Computed values

formula  symmetry  functional  m$_h$* (harmonic average over directions) [mₑ]  G$_{Hill}$ [GPa]  Young's modulus (Voigt–Reuss–Hill average) [GPa]  Poisson's ratio (Voigt–Reuss–Hill average)
AsFCl₂  Cm, No. 8  rVV10  1.653  5.65  14.51  0.283